Calculated properties

Calculations on Ba3 Ni1 O9 Ta2 [P3̄m1] with HSE yield a computed energy gap of 5.0 eV.
With r²SCAN+rVV10, we obtain for Br6 Fr2 Sb1 Tl1 [Fm3̄m] a computed smallest valence-to-conduction band separation at the same k-point of 1.11 eV, a computed electronic band gap Eg with SOC included of 0.49 eV and a computed direct band gap with SOC of 0.49 eV.
Calculations on C14H20N2O3 [C2] with HSE yield a computed smallest valence-to-conduction band separation at the same k-point of 4.90 eV and a computed electronic band gap Eg with SOC included of 4.85 eV.
Calculations on S2 Sn1 [Fd3̄m] (-3.6% uniaxial strain parallel to [001]) with r²SCAN yield a lowest q = 0 optical phonon frequency ν_opt (minus sign if imaginary) of 60.81 cm^-1.